Calculated properties

crystal, symmetry, system, theory, remark, result
HfVRhAl, F-43m, -, r2SCAN, -, minimum hafnium–rhodium bond distance d_min 2.74 angstrom; minimum hafnium–vanadium bond distance d_min 2.74 angstrom; minimum vanadium–aluminum bond distance d_min 2.74 angstrom
In5S8, I-4m2, -, HISS, -, DOS near E_F (about ±0.4 eV) 0.614 states/eV per atom
TbHg(111) with a Cr2AlC(0001) overlayer, -, -, r²SCAN+rVV10, -, work per unit area to separate the interface into two free surfaces 2.92 J/m2; smallest cross-interface atomic separation 2.62 angstrom; contact potential difference 0.77 eV
beta-Ga2O3, C2/m, N on O's site next to Ti on Ga's site, HSE06, N_O–Ti_Ga(+5) may not be converged; the host may rearrange around N_O–Ti_Ga(+5); shallow levels aren't counted, most positive stable net charge 5 e
TiGaB, P-6m2, (0001) plane strained biaxially by +1%, r2SCAN, -, min. optical phonon freq. at Γ (imag. as negative) 109.0 cm^-1
CaRhF6, R-3, "(0001) surface, ending in 3 F over Rh, from the bulk band edges", HSE06, -, surface electron affinity χ 8.01 eV
Nb12WAl3, Pmmm, -, r2SCAN, -, ratio of absorption cross-section to particle volume for a small sphere suspended in water at wavelengths of 400 to 700 nm 12 μm²/μm³; ratio of absorption cross-section to particle volume for a small sphere suspended in water at wavelengths of 700 to 1350 nm 3.4 μm²/μm³
NaAgGa2Se4, I-42m, -, HSE12s, -, theoretical minimum direct band gap 1.586 eV
YMnO4, I41/amd, -, r²SCAN+U, -, convex hull distance ΔE_hull 133 meV atom⁻¹; density 4.40 g/cc
La2ThS5, Pnma, temp. 300 K, r2SCAN, -, third-order force as a percentage of the second-order force for classical thermal displacements 16; four-phonon share of heat-carrying phonon scattering in per cent 4; percentage of κ_lat carried by phonon coherences 10
rocksalt LaSe, Fm-3m, "(100) facet, LaSe termination above LaSe", r²SCAN+rVV10, -, scalar surface stress ½ Tr f (positive if tensile) 1.4 N/m
In0.25Ga0.75As0.8125P0.1875–AlAs heterointerface (substrate: GaAs(001)), -, -, HSE06 + SOC, -, conduction band offset E_c(AlAs) − E_c(In0.25Ga0.75As0.8125P0.1875) 0.243 eV; valence band offset E_v(In0.25Ga0.75As0.8125P0.1875) − E_v(AlAs) 0.563 eV; theoretical band gap of In0.25Ga0.75As0.8125P0.1875 1.17 eV; theoretical band gap of AlAs 1.97 eV
"α-W(111) with a LaRu2(100) overlayer, lattice match 3", -, -, r²SCAN+rVV10, -, work per unit area to separate the interface into two free surfaces 4.91 J/m2; smallest cross-interface atomic separation 2.45 angstrom; contact potential difference -0.569 eV
Ca2PdAu, P4/mmm, -, r2SCAN, -, bare intraband plasma frequency ħω_p 5.53 eV; lowest principal unscreened plasma frequency 5.37 eV; first (lowest) plasmon energy 10.58 eV; Q_LSP (−ε′/ε″) at 633 nm 1.1; α_s (opaque sample) 31 %; visible transmittance T_vis at a film thickness of 10 nm 47 %
MnPd2, Pnma, -, r2SCAN, -, magnetic moment per atom 0.00 μB per atom
Tl4HfTe4, R-3, -, r²SCAN+rVV10, -, compression modulus 28 GPa
Cs2NbF7, C2/c, -, r2SCAN, -, average Bader charge of Cs 0.94 e; average Bader charge of Nb 3.15 e; average Bader charge of F -0.72 e
TlBS2, R-3m, temp. 600 K, r2SCAN, -, κ_L along a in a single 100 nm grain 0.77 W/m·K; lattice thermal conductivity along the b axis within a single 100 nm grain 0.77 W/m·K; intragrain lattice thermal conductivity along c for a grain size of 100 nm 0.20 W/m·K
RbLiTeBr4Cl2, C2, -, r2SCAN, -, E_form -1.26 eV atom⁻¹
K2CdPb, Cmcm, "(001) facet, half a plane of Cd termination above K2Pb", r2SCAN, -, E_surf 0.43 J/m2
HfNiCuAl, P-3m1, -, r2SCAN, -, maximum ρλ over the transport axes 28.7 ×10⁻¹⁶ Ω m²
ScTi, Pbcm, -, r2SCAN, -, average Bader charge of Sc 0.98 e; average Bader charge of Ti -0.98 e
Rb6SnF12, R-3, -, HSE06, -, theoretical E_g (one spin channel) 7.59 eV
Y2Ni3Ge4, Cmce, -, r2SCAN, -, width of the energy range where the principal components of Re ε differ in sign 0.00 eV; interband ε_2 averaged over 800–2500 nm 40
Ba2RhPdGa6, R-3m, -, r2SCAN, -, magnitude of the Ga quadrupole coupling constant 35.9 MHz; frequency of the uppermost Ga NQR line 18.7 MHz
β′-NbRu, -, -, r2SCAN, -, second-order elastic constant C11 346 GPa; second-order elastic constant C12 202 GPa; second-order elastic constant C13 203 GPa; second-order elastic constant C33 338 GPa; second-order elastic constant C44 49.7 GPa; second-order elastic constant C66 55.1 GPa
VAuGa, P4/nmm, "(101) facet, Au termination above V", r2SCAN, -, scalar surface stress ½ Tr f (positive if tensile) 0.5 N/m
CrPd6Sb, P4/mmm, -, r2SCAN, -, E_form -0.27 eV atom⁻¹
Mg3Sb2, P-3m1, O on Sb's site, r²SCAN+rVV10 with HSE06 band edges, -, (+/0) donor level above the valence band 0.62 eV; (+/0) donor level below the conduction band 0.00 eV
GaB4As3Sb2, R3m, -, PET-OMat-S (machine-learned potential), -, min. optical phonon freq. at Γ (imag. as negative) 29.69 cm^-1
V4ZnAlN2, P-6m2, -, r2SCAN, -, nitrogen 2p occupation number per atom 4.1; occupied N 2p band center relative to the Fermi level -6.45 eV
YMgPt2Al2, P-3m1, -, r2SCAN, -, Y 4d PDOS at E_F (states/eV/Y atom) 0.76; Pt 5d PDOS at E_F (states/eV/Pt atom) 0.21; Al 3p PDOS at E_F (states/eV/Al atom) 0.55